First-principles data

Compound & Space group & Method & Colour CIELAB (L*) & Colour CIELAB (a*) & Colour CIELAB (b*) & Colour CIELAB (C*) \\
\hline
hR24-WB$_3$ & - & r2SCAN meta-GGA & 70 & 2 & -3 & 4 \\
YCu$_8$Zn$_3$ & P3m1, No. 156 & r2SCAN meta-GGA & 85 & 2 & 6 & 6 \\
FeCoPt$_2$ & P4/mmm, No. 123 & r2SCAN meta-GGA & 83 & -1 & -2 & 2 \\
Ga$_5$Ge & Cmmm, No. 65 & r2SCAN meta-GGA & 96 & 0.00 & -1 & 1 \\